DFT results

| Compound | Symmetry | Method | Remark | Net magnetic moment [μB per formula unit] |
|---|---|---|---|---|
| Mn4RhCo3 | I4/mmm | r2SCAN | - | 16.38 |
| InBa₈ | No. 139 | r2SCAN | - | 0.00 |
| orthorhombic TiY₂O₅ | No. 62 | r²SCAN+rVV10 | - | 0.00 |
| Rb₂P₂S₆ | No. 71 | r²SCAN+rVV10 | - | 0.00 |
| NiCo₃Mn₄ | No. 139 | HSE06 | - | 19.39 |
| Sn₅Co₄ | No. 12 | r2SCAN | the magnetic order is undecided | 7.04 |
| MnGeO₄ | No. 109 | r²SCAN+U | - | 0.00 |
| MoTa₄S₁₀ | No. 63 | r²SCAN+rVV10 | the magnetic order is undecided | 0.00 |
| AuZr₃N | No. 63 | r2SCAN | - | 0.00 |
| SnPt₂Mn | No. 225 | OFR2 | another spin order may be lower | 4.15 |
| SnRhGdH₂ | No. 194 | r2SCAN | - | 7.49 |
| Ir₂Rh₅Ni₂ | No. 2 | r2SCAN | - | 2.72 |
| AlPtMn | No. 194 | r2SCAN | - | 4.01 |
| VNa₂SiO₅ | No. 129 | r2SCAN | other calculations of this phase find no net moment | 1.0 |
| Au2InGa | P21/m | r2SCAN | - | 0.00 |
| Mn₂NbS₆ | No. 12 | HSE06 | - | 6.80 |
| Ni₄Pt | No. 87 | HSE06 | - | 3.89 |
| Hg4CdTeSe4 | I-4m2 | r²SCAN+rVV10 | - | 0.00 |
| Heusler Co2MnSi | Fm-3m | r²SCAN+D4 | - | 5.0 |
| Co₄IrZr | No. 216 | r2SCAN | another spin order may be lower | 7.18 |
| BaN₃F | No. 194 | PBEsol | - | 0.00 |
| Ca₂KCsF₆ | No. 44 | r²SCAN0 | - | 0.00 |
| VSe₇F₄₈ | No. 148 | HSE06+D3 | the magnetic order is undecided | 1.00 |
| PrGeSi | No. 74 | r2SCAN | doubtful: it relaxed to a cell whose proportions differ from the given one's by over 8%; other calculations of this phase find no net moment | 2.43 |
| lacunar spinel GaV₄S₈ | No. 216 | PBEsol | - | 4.31 |
| NdPd2Si2 | I4/mmm | WC | another spin order may be lower | 3.36 |
| Cd₂Zn₄NiFe | No. 123 | r2SCAN | another spin order may be lower | 2.51 |
| W₈Ge | No. 148 | r2SCAN | - | 0.00 |
| MoLaO₄ | No. 36 | r2SCAN | - | 0.00 |
| Ac₃I₂O₁₀ | No. 139 | r2SCAN | - | 0.83 |
| Hg₃AgPt₄ | No. 139 | r2SCAN | - | 0.00 |
| SmRbSe₂ | No. 166 | r²SCAN+SOC | other calculations of this phase find no net moment | 4.99 |